Simulation summary

| Crystal | Symmetry | Case | experimental value | Theory | Remark | Result |
|---|---|---|---|---|---|---|
| tetragonal NpTl2O4 | I4/mmm | - | - | r²SCAN | - | mean electron mass 2.10 m_e |
| SrNi2S3 | P41212 | - | - | r2SCAN shifted to the HSE06 gap | - | refractive index at 589 nm (across c) 2.78; refractive index at 589 nm (along c) 3.28 |
| InAsS3 | Cmc21 | - | - | HSE06 + spin-orbit coupling | - | undoped conductivity over relaxation time (900 K) 0.0012 ×10¹⁸ per Ω m s |
| rocksalt lead polonide | - | (100) slab, terminated by PbPo over PbPo, from the bulk band edges | - | HSE | - | surface ionization energy 4.80 eV |
| Ti3BO | Cmcm | - | - | r²SCAN | - | reflectance (450 nm) 47 %; reflectance (550 nm) 47 %; reflectance (633 nm) 50 %; reflectance (650 nm) 51 % |
| cubic ZnAuCuTi | F-43m | - | - | r²SCAN | - | reflectance (450 nm) 41 %; reflectance (550 nm) 39 %; reflectance (633 nm) 47 %; reflectance (650 nm) 47 % |
| LaGd2AcCu2TiO10 | P21 | - | - | r2SCAN+U | - | net moment 0.00 μB/atom |
| tetragonal Mg2BaGe2 | I4/mmm | - | - | HSE06 + spin-orbit coupling | - | undoped conductivity over relaxation time (300 K) 73 ×10¹⁸ per Ω m s; undoped conductivity over relaxation time (600 K) 77 ×10¹⁸ per Ω m s; undoped conductivity over relaxation time (900 K) 85 ×10¹⁸ per Ω m s |
| Co6Sn5B2 | P-62m | - | - | r²SCAN | - | electrons per atom (filled shells, B 2p) 2.6; band centre from the Fermi level (filled shells, B 2p) -4.62 eV |
| cubic Au2BaF12 | P-43m | - | - | r2SCAN shifted to the HSE06 gap | - | onset of direct absorption at 10 per μm 5.41 eV; direct absorption at 589 nm 0.00 per μm; efficiency of an ideal solar cell 0.5 μm thick by direct absorption 0.7 % |
| tetragonal Ga4AuAg | P4/mmm | - | - | r²SCAN | - | colour CIELAB (L*) 88; colour CIELAB (a*) -5; colour CIELAB (b*) -6; colour CIELAB (C*) 8 |
| alpha-germanium telluride | R3m | - | optical gap = 0.5 eV | DD-r2SCANH | - | calculated widest gap near the Fermi level 0.689 eV; calculated gap between filled and empty levels 0.689 eV |
| triclinic PaBr3 | P-1 | - | - | HSE | - | calculated layer band gap 1.16 eV |
| Sr2NF | Fd-3m | Li on Sr's site, in the growth that favours it most | - | r2SCAN with HSE06 band edges | further charges may be stable | formation energy with Fermi level at valence band top (charge 0) 1.57 eV; formation energy with Fermi level at valence band top (charge -1) 2.33 eV |
| SnPt3Se8 | C2/m | - | - | r2SCAN+rVV10 | doubtful: it includes the strain energy of another functional's geometry | energy of formation -0.46 eV/atom |
| LiAuGa2O4 | P-3m1 | - | - | r²SCAN | - | volume 10.4 Å³/atom |